Simulation summary

SOGGA11 run on intermetallic Mg4AuCu in I422, no. 97 finished: DOS within ~0.2 eV of EF = 0.363 states/eV per atom
r2SCAN run on intermetallic Ag2AuZn2 in C2/m, no. 12 finished: orbital-resolved DOS at EF for Ag 4d (eV⁻¹ per Ag atom) = 0.036, orbital-resolved DOS at EF for Au 5d (eV⁻¹ per Au atom) = 0.054, orbital-resolved DOS at EF for Zn 3d (eV⁻¹ per Zn atom) = 0.005